Computed values

BiGa(BO₃)₂ (R3̄, rhombohedral) / HSE06 / magnetization M: 0.0 μ_B/atom